Crystal, Space group, Functional, Remark, "ωLO,max [cm^-1]"
manganoblödite (Na2Mn(SO4)2·4H2O), -, r²SCAN+U and HSE06, -, 3528
MnC4N6, Pnnm, r²SCAN and HSE06, -, 2343
hexagonal BiTa7O19, P6322, DFT-r2SCAN, -, 996
monoclinic Cu2Mg3(PO4)3, C2/c, r²SCAN and HSE06, -, 1168
Bi2Cu(SeO3)4, P21/c, r²SCAN and HSE06, -, 833
rhombohedral Cu3TaTeSe3, R3m, DFT-r2SCAN, -, 282
orthorhombic AgIrF7, Pnma, PBEsol+U, -, 707
monoclinic ZrGeF6, P2/c, r²SCAN and r²SCAN+rVV10, -, 615
trigonal Y2Sc4S9, P-3c1, DFT-r2SCAN, -, 392
monoclinic BiGa2AlO6, C2/c, DFT-r2SCAN, has imaginary modes, 937
orthorhombic InAsS3, Cmc21, r²SCAN and r²SCAN+rVV10, -, 357
Nd4MnOSe6, P63mc, r²SCAN and PBEsol+U, -, 406